Simulation summary

HSEsol predicts that SrAgZn2In intermetallic (Imm2) has a conventional cell volume (10 atoms) of 224.2 Å³.
r2SCAN+rVV10 predicts that Zr2TiS2Se4 (P-3m1) has a unit-cell volume (Z = 1) of 211.1 Å³.
r2SCAN+rVV10 gives CaZn7S5Se3 (P3m1) a cell volume V (Z = 1) of 345.5 Å³ and a volume per atom of 21.59 Å³.
r2SCAN+rVV10 predicts that the potassium lead beryllium bromide KPbBeBr5 (C2/c) has a volume of the conventional unit cell (Z = 4) of 1056 Å³.